Task: estimate the r2SCAN+rVV10 result for Li<sub>2</sub>PdBr<sub>5</sub> [#63].
Answer: σ<sub>abs</sub>/V for a small spherical nanoparticle in water at λ = 400–700 nm 25 μm²/μm³ and σ<sub>abs</sub>/V for a small spherical nanoparticle in water at λ = 700–1350 nm 15 μm²/μm³